| Formula | Space group | Functional | Result |
|---|---|---|---|
| tetragonal NiPt₅Rh₂ | I4/mmm, no. 139 | MACE-MPA-0 (machine-learned potential) | unit cell volume 237.0 Å³; number of atoms in the cell 16 |
| tetragonal TaRh₂Ni | P4/mmm, no. 123 | r²SCAN | unit cell volume (Z = 1) 54.77 Å³ |
| cubic Sc₆Ga₂N | Fm3̄m, no. 225 | SCAN+rVV10 | unit cell volume 670.2 Å³; number of atoms in the cell 36 |
| trigonal AuInSn₂ | P3̄m1, no. 164 | r2SCAN+SOC | unit cell volume 105.0 Å³; number of formula units Z 1 |
| CsAgH2 | P4/mmm | r²SCAN | unit cell volume (4 atoms) 96.84 Å³ |
| charge-disproportionated CaFeO₃ | - | PBE0 | unit cell volume (Z = 4) 211.6 Å³; volume per atom 10.58 Å³ |
| rhombohedral Mo₃WCr₉ | R3m, no. 160 | PBEsol | unit cell volume (hexagonal axes) 493.5 Å³; number of formula units Z 3 |
| cubic Nb | Fm3̄m, no. 225 | ADP (force field) | unit cell volume 69.18 Å³; number of atoms in the cell 4 |